Compound, Symmetry, System, Method, Lowest zone-center optical phonon frequency (negative if imaginary) [cm-1]
Ni3In2Sb, P6/mmm, -, MACE-MPA-0 (machine-learned potential), 54.71
Au₂ZnGeTe₄, I4̄2m, -, DFT (r2SCAN), 20.73
Na₂Cu₂ZrSe₄, C2/m, on the lattice of Na2Cu2ZrS4, SevenNet-0 (machine-learned potential), 57.59
VMoAs₂, P3̄m1, -, MACE-MPA-0 (machine-learned potential), 180.6
MgCdZnTe₃, R3m, -, DFT (LDA), 27.34
AgF₂ (silver(II) fluoride), P2₁/c, -, PET-OMat-S (machine-learned potential), 58.45
FeB, P-6m2, "+2.25% biaxial strain in the (11-20) plane, other dimensions held", DFT (PBEsol), 534.9
V₁₅Ta, Cmmm, -, PET-OMat-S (machine-learned potential), 77.59